Calculated properties

Rb2Nb6VCl18 (R-3), (10-11) surface, ending in Cl over V, from the bulk band edges by HSE06 -> surface ionization potential 5.67 eV
HfAgSr2S5 (Cmc21) by r2SCAN -> N(EF) including spin-orbit coupling 0.31 per eV per atom
Ta3TiLiN5 (Pmm2), single oxygen impurity atom by r2SCAN -> N-site substitutional solution enthalpy of O -5.38 eV, enthalpy of solution of O substituting for N at the solubility limit -0.32 eV, ΔV per O-for-N substitution -0.4 Å³
Pd3PrS4 (Pm-3n) by r2SCAN -> average net Bader charge per Pr atom 2.00 e, average net Bader charge per Pd atom 0.30 e, average net Bader charge per S atom -0.73 e
BiBa5P2 (I4/mcm) by r²SCAN+rVV10 -> Vzz at the Bi nucleus -2.02 ×10²¹ V/m², Bi-site field-gradient asymmetry parameter 0.00, unsigned quadrupole coupling constant (QCC) of Bi 20.6 MHz, maximum bismuth nuclear quadrupole resonance (NQR) frequency 3.43 MHz, Vzz at the P nucleus -1.02 ×10²¹ V/m², P-site field-gradient asymmetry parameter 0.94
Al(NO3)(SeO4)·7H2O (P-1) by r²SCAN+rVV10 -> number of electrons in occupied 2p states per N atom 1.8, occupied N 2p band centre relative to the VBM -7.39 eV, number of electrons in occupied 1s states per H atom 0.4, occupied H 1s band centre relative to the VBM -7.28 eV, number of electrons in occupied 3p states per Al atom 0.7, occupied Al 3p band centre relative to the VBM -5.39 eV
Ag2NaCs3F9 (P-3m1) by r2SCAN -> me* (∥ ab) 2.3 m_0, me*[001] 29 m_0
Ni2Cu3Zn4 (C2/m) by r2SCAN -> volume-normalized absorption cross section of a small nanosphere in water (400–700 nm) 22 μm²/μm³, volume-normalized absorption cross section of a small nanosphere in water (700–1350 nm) 3.7 μm²/μm³